{"formula": "BeHg3S4", "sg": "P-43m, no. 215", "xc": "r2SCAN", "unit cell volume [Å³]": 180.8, "number of atoms in the cell": 8, "volume per atom [Å³]": 22.60}
{"formula": "Rb2AlGaO4", "sg": "I-4m2, no. 119", "xc": "PBEsol", "cell volume V [Å³]": 274.9, "number of formula units Z": 2}
{"formula": "Zn3N2", "sg": "R-3c", "xc": "PET-MAD-S 1.6 (machine-learned potential)", "unit cell volume (hexagonal axes) [Å³]": 338.6, "number of formula units Z": 6, "volume per atom [Å³]": 11.29}
{"formula": "PbCdSnS3", "sg": "Imm2, no. 44", "xc": "r2SCAN", "cell volume V [Å³]": 287.9, "number of formula units Z": 2}
{"formula": "Mo6PbS8", "sg": "R-3, no. 148", "xc": "PBE", "unit cell volume (hexagonal axes, 45 atoms) [Å³]": 862.2, "volume per atom [Å³]": 19.16}
{"formula": "TiIn2Ge", "sg": "Cmcm, no. 63", "xc": "r2SCAN", "unit cell volume (16 atoms) [Å³]": 348.5}
{"formula": "Ti7CrCN3", "sg": "C2, no. 5", "xc": "MACE-MPA-0 (machine-learned potential)", "unit-cell volume (Z = 2) [Å³]": 301.8}
{"formula": "ZrNb2N3", "sg": "Amm2, no. 38", "xc": "r2SCAN", "unit cell volume (Z = 2) [Å³]": 135.8}
{"formula": "Ba5GeO3", "sg": "Cmcm, no. 63", "xc": "r2SCAN", "unit cell volume [Å³]": 956.2, "number of formula units Z": 4}
{"formula": "ScGa2InO6", "sg": "C2/c, no. 15", "xc": "PBEsol", "cell volume (40 atoms) [Å³]": 479.9}
{"formula": "SrFe2N3", "sg": "Cmc2_1, no. 36", "xc": "r2SCAN", "unit cell volume (24 atoms) [Å³]": 313.2}
{"formula": "MoWB", "sg": "Cmcm, no. 63", "xc": "PET-MAD-S 1.6 (machine-learned potential)", "volume of the unit cell (Z = 4) [Å³]": 146.9, "volume per atom [Å³]": 12.24}
{"formula": "MgZn3O4", "sg": "Amm2, no. 38", "xc": "rigid-ion Morse (force field)", "volume of the unit cell [Å³]": 196.1, "number of formula units Z": 2}
{"formula": "Cs2Rb3KAt6", "sg": "Cm, no. 8", "xc": "optB88-vdW", "conventional cell volume (24 atoms) [Å³]": 1316, "volume per atom [Å³]": 54.84}
{"formula": "HoCd", "sg": "Pm-3m", "xc": "r2SCAN", "unit cell volume [Å³]": 50.82, "number of formula units Z": 1}
{"formula": "Ta3NbTi2C6", "sg": "P3m1, no. 156", "xc": "r2SCAN", "volume of the unit cell [Å³]": 130.0, "number of atoms in the cell": 12}
{"formula": "Al3V3N8", "sg": "P-6, no. 174", "xc": "SevenNet-l3i5 (machine-learned potential)", "cell volume (Z = 1) [Å³]": 178.6}
{"formula": "PbSn2SSe2", "sg": "P-3m1", "xc": "PET-OMat-S (machine-learned potential)", "unit cell volume [Å³]": 165.1, "number of atoms in the cell": 6}
{"formula": "HfMoO5", "sg": "P-1, no. 2", "xc": "r2SCAN+rVV10", "cell volume V [Å³]": 167.6, "number of formula units Z": 2}
{"formula": "TiTaNiGe5", "sg": "P4/mmm, no. 123", "xc": "HSE12", "unit-cell volume [Å³]": 122.7, "number of formula units Z": 1}
{"formula": "Ir3AgCu4", "sg": "Cm, no. 8", "xc": "r2SCAN", "volume of the unit cell [Å³]": 215.3, "number of formula units Z": 2}
{"formula": "BaAgO2", "sg": "Cmmm, no. 65", "xc": "vdW-DF", "conventional cell volume (Z = 2) [Å³]": 144.6, "volume per atom [Å³]": 18.07}
{"formula": "KOsF6 (potassium hexafluoroosmate(V))", "sg": "R-3, no. 148", "xc": "r2SCAN+rVV10", "unit cell volume (hexagonal axes) [Å³]": 334.6, "number of formula units Z": 3}
{"formula": "K2Mg2SbBi", "sg": "P4mm, no. 99", "xc": "HSE06", "cell volume [Å³]": 197.2, "number of formula units Z": 1}